First-principles data

The Ta_i defect in sinoite (disilicon dinitride oxide) (in the growth regime where the defect forms most readily) was studied in r²SCAN with HSE06 band edges (remark: further charges may be stable), where its ΔHf (EF = E_VBM + Eg/2) equals 7.21 eV.
The Ge_Sb defect in half-Heusler DyPtSb (in the growth regime where the defect forms most readily) was studied in r²SCAN with HSE06 band edges, where its ΔHf (EF = E_VBM + Eg/2) equals 0.12 eV.
Er on Dy's site in Ba2DySbO6 [Fm-3m] (in the growth that favours it most) was studied in r²SCAN with HSE06 band edges (remark: further charges may be stable), where its ΔHf (EF = E_VBM + Eg/2) equals 0.03 eV.
Within r²SCAN+rVV10 with HSE06 band edges, the Te_Zn defect in zinc beryllium telluride (ZnBeTe2) [Pmn2_1] (in the growth regime where the defect forms most readily) is found to have a ΔHf (EF = E_VBM + Eg/2) of 2.40 eV.
The Pr_Ba defect in barium magnesium arsenide (Ba2MgAs2) [Cmc2_1] (4a site at x = 0, y = 0.04, z = 0, growth conditions giving the lowest defect formation energy) was studied in r²SCAN+rVV10 with HSE06 band edges, where its ΔHf (EF = E_VBM + Eg/2) equals -0.07 eV.
Within r²SCAN+rVV10 with HSE06 band edges, I on Te's site in LaYTe3 [Cmcm] (site 4c at 0 0.91 0.25, in the growth that favours it most) is found to have a ΔHf (EF = E_VBM + Eg/2) of -0.24 eV.
N on O's site in Ca2PtSnO6 [P21/c] (site 4e at 0.14 0.2 0.45, in the growth that favours it most) was studied in r²SCAN with HSE06 band edges, where its ΔHf (EF = E_VBM + Eg/2) equals 4.05 eV.
The V_N defect in Ag3NSeO3 [R3c] (equilibrated with the crystal's decomposition phases) was studied in r²SCAN with HSE06 band edges (remark: Its formation energy is below zero at every Fermi level, so either the crystal takes up this defect in bulk, or a competing phase that would limit it isn't listed), where its ΔHf (EF = E_VBM + Eg/2) equals -0.95 eV.
Within r²SCAN+rVV10 with HSE06 band edges, the Li_Zn defect in cadmium zinc selenide (CdZnSe2) [I-42d] (in the growth regime where the defect forms most readily) is found to have a ΔHf (EF = E_VBM + Eg/2) of 0.22 eV.
N on S's site in CdZn3S4 [P-43m] (in the growth that favours it most) was studied in r²SCAN with HSE06 band edges (remark: further charges may be stable), where its ΔHf (EF = E_VBM + Eg/2) equals 2.22 eV.
Within r²SCAN with HSE06 band edges, the Si_Ga defect in copper gallium aluminum selenide (Cu2GaAlSe4) [I-42m] (in the growth regime where the defect forms most readily) is found to have a ΔHf (EF = E_VBM + Eg/2) of 0.73 eV.
Within r²SCAN+rVV10 with HSE06 band edges, P vacancy in Sb4(P2Se6)3 [P21/c] (site 4e at 0.25 0.65 0.69, in the growth that favours it most) is found to have a ΔHf (EF = E_VBM + Eg/2) of 1.11 eV.
Te vacancy in In2TeSe4 [I4/m] (in the growth that favours it most) was studied in r²SCAN+rVV10 with HSE06 band edges, where its ΔHf (EF = E_VBM + Eg/2) equals 1.23 eV.
Interstitial H in BaAgP3O9 [P212121] (in the growth that favours it most) was studied in r²SCAN with HSE06 band edges, where its ΔHf (EF = E_VBM + Eg/2) equals 1.69 eV.
Within r²SCAN with HSE06 band edges, the V_Ca defect in orthorhombic calcium dihydride (in the growth regime where the defect forms most readily) is found to have a ΔHf (EF = E_VBM + Eg/2) of 3.65 eV.
The Ca_In defect in calcium indium phosphide (Ca3InP3) [Pnma] (in the growth regime where the defect forms most readily) was studied in r²SCAN with HSE06 band edges (remark: further charges may be stable), where its ΔHf (EF = E_VBM + Eg/2) equals 0.53 eV.
Cr on Ga's site in Ga4GeSb2Te [I-42m] (in the growth that favours it most) was studied in r²SCAN+rVV10 with HSE06 band edges, where its ΔHf (EF = E_VBM + Eg/2) equals 1.64 eV.
The Si_Al defect in alpha-Al4SiC4 (2a site at x = 0, y = 0, z = 0, growth conditions giving the lowest defect formation energy) was studied in r²SCAN with HSE06 band edges (remark: further charges may be stable), where its ΔHf (EF = E_VBM + Eg/2) equals -0.36 eV.
Within r²SCAN with HSE06 band edges, the H_i defect in Hf2N2S [P-3m1] (in the growth regime where the defect forms most readily) is found to have a ΔHf (EF = E_VBM + Eg/2) of 1.42 eV.
Within r²SCAN+rVV10 with HSE06 band edges, the V_Ag defect in silver cadmium aluminum telluride (AgCd2AlTe4) [I-42m] (in the growth regime where the defect forms most readily) is found to have a ΔHf (EF = E_VBM + Eg/2) of 0.06 eV.
Within r²SCAN+rVV10 with HSE06 band edges, the Mg_i defect in spinel Y2MgSe4 (in the growth regime where the defect forms most readily) (remark: further charges may be stable) is found to have a ΔHf (EF = E_VBM + Eg/2) of -0.56 eV.
The In_Cd defect in cadmium zinc sulfide (Cd4ZnS5) [R3m] (3a site at x = 0, y = 0, z = 0.4, growth conditions giving the lowest defect formation energy) was studied in r²SCAN with HSE06 band edges, where its ΔHf (EF = E_VBM + Eg/2) equals -0.60 eV.
Within r²SCAN with HSE06 band edges, the N_O defect in LiVO2(TeO3) [P2_12_12_1] (4a site at x = 0.18, y = 0.68, z = 0.08, growth conditions giving the lowest defect formation energy) is found to have a ΔHf (EF = E_VBM + Eg/2) of 3.24 eV.
The Al_Ge defect in Ba2GeSb4S10 [P4_2/mbc] (in the growth regime where the defect forms most readily) was studied in r²SCAN+rVV10 with HSE06 band edges, where its ΔHf (EF = E_VBM + Eg/2) equals 0.17 eV.
The Ni_Mg defect in magnesium cadmium telluride (MgCd2Te3) [Cc] (in the growth regime where the defect forms most readily) was studied in r²SCAN+rVV10 with HSE06 band edges, where its ΔHf (EF = E_VBM + Eg/2) equals 0.81 eV.
The H_i defect in Cd4Te3Se [R3m] (in the growth regime where the defect forms most readily) was studied in r²SCAN+rVV10 with HSE06 band edges, where its ΔHf (EF = E_VBM + Eg/2) equals 1.59 eV.
Within r²SCAN+rVV10 with HSE06 band edges, Hg on Cs's site in CsLiHgS2 [Cmme] (in the growth that favours it most) is found to have a ΔHf (EF = E_VBM + Eg/2) of 0.82 eV.
Within r²SCAN with HSE06 band edges, Sn vacancy in RbSn2(PO4)3 [R-3] (site 6c at 0 0 0.34, in the growth that favours it most) is found to have a ΔHf (EF = E_VBM + Eg/2) of 7.73 eV.
P vacancy in MgHgSi2P4 [I-4] (in the growth that favours it most) was studied in r²SCAN with HSE06 band edges (remark: further charges may be stable), where its ΔHf (EF = E_VBM + Eg/2) equals 2.44 eV.
Within r²SCAN with HSE06 band edges, Al on Ga's site in GaAl3N4 [Pm] (in the growth that favours it most) is found to have a ΔHf (EF = E_VBM + Eg/2) of -0.10 eV.
The Si_Be defect in MgBeSi2P4 [I-4] (in the growth regime where the defect forms most readily) was studied in r²SCAN with HSE06 band edges (remark: further charges may be stable), where its ΔHf (EF = E_VBM + Eg/2) equals 0.19 eV.
The O_N defect in C17H16N2 [P-1] (2i site at (0.17, 0.87, 0.19), in equilibrium with the host's decomposition products) was studied in r²SCAN+rVV10 with HSE06 band edges, where its ΔHf (EF = E_VBM + Eg/2) equals 0.98 eV.